Simulation summary

crystal, space group, theory, result
Ag3VSeS3, R3m, r2SCAN+rVV10, r.m.s. amplitude of thermal vibration of S along the c-axis at T = 298 K 0.165 Å; root-mean-square displacement of sulfur perpendicular to the c axis at 298 K 0.149 Å
La₂OTe₂, "Ibam, orthorhombic", r2SCAN+rVV10, root mean square displacement (RMSD) of Te along the crystallographic a axis at 298 K 0.110 Å; rms displacement u_rms of Te along [010] at T = 298 K 0.101 Å; r.m.s. amplitude of thermal vibration of Te along the c-axis at T = 298 K 0.094 Å